r2SCAN+U run on Li2CaUF8 (space group I-4) finished: U 6d orbital occupancy per atom = 1.2, centroid of the occupied U 6d PDOS (E_VBM = 0) = -5.68 eV, U 5f orbital occupancy per atom = 2.5, centroid of the occupied U 5f PDOS (E_VBM = 0) = -1.11 eV, F 2p orbital occupancy per atom = 5.6, centroid of the occupied F 2p PDOS (E_VBM = 0) = -4.58 eV
r2SCAN run on Bi2KCsO4 (space group C2) finished: Cs 5p orbital occupancy per atom = 5.9, centroid of the occupied Cs 5p PDOS (E_VBM = 0) = -7.15 eV, K 3p orbital occupancy per atom = 6.0, centroid of the occupied K 3p PDOS (E_VBM = 0) = -13.02 eV, Bi 6s orbital occupancy per atom = 1.6, centroid of the occupied Bi 6s PDOS (E_VBM = 0) = -8.52 eV
r2SCAN+rVV10 run on ZrAgNaTe3 (space group P21/m) finished: Ag 4d orbital occupancy per atom = 9.8, centroid of the occupied Ag 4d PDOS (E_VBM = 0) = -4.79 eV, Zr 4d orbital occupancy per atom = 2.8, centroid of the occupied Zr 4d PDOS (E_VBM = 0) = -2.80 eV, Te 5s orbital occupancy per atom = 1.8, centroid of the occupied Te 5s PDOS (E_VBM = 0) = -11.16 eV
r2SCAN run on Fe4VMg (space group F-43m) finished: V 3d orbital occupancy per atom = 3.9, occupied V 3d band center relative to the Fermi level = -2.01 eV, Fe 3d orbital occupancy per atom = 6.8, occupied Fe 3d band center relative to the Fermi level = -2.62 eV
r2SCAN+rVV10 run on C26H46Si2 (space group P-1) finished: Si 3p orbital occupancy per atom = 1.9, centroid of the occupied Si 3p PDOS (E_VBM = 0) = -4.23 eV, C 2p orbital occupancy per atom = 3.3, centroid of the occupied C 2p PDOS (E_VBM = 0) = -3.69 eV, H 1s orbital occupancy per atom = 0.7, centroid of the occupied H 1s PDOS (E_VBM = 0) = -4.56 eV
r2SCAN+rVV10 run on C8H8O4Zn (space group P-1) finished: O 2p orbital occupancy per atom = 4.8, centroid of the occupied O 2p PDOS (E_VBM = 0) = -3.56 eV
r2SCAN+rVV10 run on U3Rb2Po6 (space group C2/m) finished: Rb 4p orbital occupancy per atom = 6.0, occupied Rb 4p band center relative to the Fermi level = -11.98 eV, U 6d orbital occupancy per atom = 2.2, occupied U 6d band center relative to the Fermi level = -2.98 eV, U 5f orbital occupancy per atom = 3.0, occupied U 5f band center relative to the Fermi level = -0.63 eV
r2SCAN run on Ti3TaC2As2 (space group P3m1) finished: Ti 3d orbital occupancy per atom = 2.8, occupied Ti 3d band center relative to the Fermi level = -2.57 eV, Ta 5d orbital occupancy per atom = 3.9, C 2p orbital occupancy per atom = 3.4, occupied C 2p band center relative to the Fermi level = -3.65 eV, As 4s orbital occupancy per atom = 1.6
r2SCAN run on ScAgZnIn (space group F-43m) finished: In 5s orbital occupancy per atom = 1.3, occupied In 5s band center relative to the Fermi level = -6.76 eV, In 5p orbital occupancy per atom = 3.1, occupied In 5p band center relative to the Fermi level = -3.37 eV
r2SCAN run on Zn2Au3Ba (space group Cmcm) finished: Ba 5p orbital occupancy per atom = 6.0, occupied Ba 5p band center relative to the Fermi level = -14.14 eV, Au 5d orbital occupancy per atom = 9.8, occupied Au 5d band center relative to the Fermi level = -4.76 eV, Zn 3d orbital occupancy per atom = 10, occupied Zn 3d band center relative to the Fermi level = -7.60 eV
r2SCAN+rVV10 run on BiCrS2 (space group P21/m) finished: Bi 6s orbital occupancy per atom = 1.9, occupied Bi 6s band center relative to the Fermi level = -10.96 eV, Bi 6p orbital occupancy per atom = 2.7, occupied Bi 6p band center relative to the Fermi level = -3.27 eV, Cr 3d orbital occupancy per atom = 4.7, occupied Cr 3d band center relative to the Fermi level = -2.84 eV
r2SCAN run on NASICON-type RbZr2P3O12 finished: Rb 4p orbital occupancy per atom = 6.0, centroid of the occupied Rb 4p PDOS (E_VBM = 0) = -8.30 eV, Zr 4d orbital occupancy per atom = 1.7, centroid of the occupied Zr 4d PDOS (E_VBM = 0) = -3.89 eV, P 3p orbital occupancy per atom = 1.0, centroid of the occupied P 3p PDOS (E_VBM = 0) = -4.98 eV